Calculated properties

| Formula | Symmetry | Functional | Remark | Result |
|---|---|---|---|---|
| NaLiAl2Se4 | C2221 | PET-OMAD-S (machine-learned potential) | - | cell volume V (32 atoms) 803.4 Å³; volume per atom 25.11 Å³ |
| RuSn2 | P4/mmm, no. 123 | MACE-MPA-0 (machine-learned potential) | - | cell volume V (Z = 1) 62.90 Å³ |
| Mo2O3 | R-3c, no. 167 | HSE12s | - | cell volume V (hexagonal axes) 303.6 Å³; number of formula units Z 6; volume per atom 10.12 Å³ |
| Cs3N5O4 | Imm2, no. 44 | HSE06 | - | cell volume V 633.1 Å³; number of atoms in the cell 24 |
| C4N5Te3 | P-1, no. 2 | r²SCAN+D3(BJ) | - | cell volume V 393.5 Å³; number of formula units Z 2 |
| Li2HfCl6 | R-3 | r²SCAN+D3(BJ)-ATM | - | cell volume V (hexagonal axes) 606.2 Å³; number of formula units Z 3 |
| Ta7W5 | Cmmm, no. 65 | r²SCAN | - | cell volume V 410.0 Å³; number of atoms in the cell 24 |
| RbRuO4 | Pnma | r²SCAN | - | cell volume V (Z = 4) 430.1 Å³ |
| InYTe2 | P4/mmm | r²SCAN | - | cell volume V 121.6 Å³; number of formula units Z 1; volume per atom 30.40 Å³ |
| Ti5ZnGa2 | I4/mmm | MACE-MPA-0 (machine-learned potential) | - | cell volume V (16 atoms) 255.8 Å³ |
| CdHg3SSeTe2 | Cm, no. 8 | LDA | - | cell volume V 478.5 Å³; number of formula units Z 2; volume per atom 29.91 Å³ |
| Hf3N4 | Pnma | r²SCAN | - | cell volume V 322.3 Å³; number of formula units Z 4 |
| MgZrPdAg | F-43m | WC | - | cell volume V 284.4 Å³; number of formula units Z 4 |
| anatase TiO2 | I41/amd | LDA+U | - | cell volume V (12 atoms) 134.5 Å³ |
| BePS4Y3 | P-43m, no. 215 | PET-OMat-S (machine-learned potential) | - | cell volume V 204.4 Å³; number of atoms in the cell 9; volume per atom 22.72 Å³ |
| Sr2ZrWO6 | P-1 | r²SCAN+U | - | cell volume V 134.1 Å³; number of formula units Z 1; volume per atom 13.41 Å³ |
| LiNaO6Ta2 | R3, no. 146 | AM05 | - | cell volume V (hexagonal axes, 30 atoms) 342.1 Å³; volume per atom 11.40 Å³ |
| Cu4NiRh2 | I4/mmm, no. 139 | SevenNet-0 (machine-learned potential) | doubtful: it relaxed to a cell whose proportions differ from the given one's by over 8% | cell volume V (Z = 2) 197.0 Å³ |
| AsNiTi | P6_3/mmc, no. 194 | MS-PBEl | doubtful: it relaxed to a cell whose proportions differ from the given one's by over 8% | cell volume V 85.55 Å³; number of atoms in the cell 6 |
| BeEuSi | P6_3/mmc, no. 194 | r²SCAN+rVV10 | - | cell volume V (6 atoms) 116.5 Å³; volume per atom 19.42 Å³ |
| VO(AsO4) | P4/n | r²SCAN+rVV10 | - | cell volume V 160.3 Å³; number of atoms in the cell 14 |
| BaBr4Zn | P-42_1c, no. 114 | r²SCAN+rVV10 | - | cell volume V 392.5 Å³; number of atoms in the cell 12 |
| CoMgSb6 | Pn-3, no. 201 | r²SCAN+rVV10 | - | cell volume V (Z = 4) 850.6 Å³ |
| Co2Pt | I4/mmm, no. 139 | r²SCAN | - | cell volume V (Z = 2) 74.66 Å³ |
| CuGa3P2S2 | P-4m2, no. 115 | PET-OMAD-S (machine-learned potential) | - | cell volume V 153.6 Å³; number of formula units Z 1 |
| NNbZr | P4/nmm, no. 129 | PBEsol | - | cell volume V (6 atoms) 84.74 Å³ |
| Co2RhW | Cmcm, no. 63 | r²SCAN | - | cell volume V (16 atoms) 199.8 Å³; volume per atom 12.49 Å³ |
| AgBaBr3 | C2/m, no. 12 | PBEsol | - | cell volume V 647.0 Å³; number of formula units Z 4 |
| CdI2-type Se2Sn | - | PBE+D3(BJ) | - | cell volume V 76.39 Å³; number of atoms in the cell 3 |
| Ca3OZn | Pm-3m, no. 221 | HSE06 | - | cell volume V (Z = 1) 113.4 Å³ |
| Ag4Cl6LiNa | Cmmm, no. 65 | r²SCAN | - | cell volume V 501.8 Å³; number of atoms in the cell 24 |
| F | Fmmm, no. 69 | rev-vdW-DF2 | - | cell volume V (8 atoms) 114.4 Å³; volume per atom 14.30 Å³ |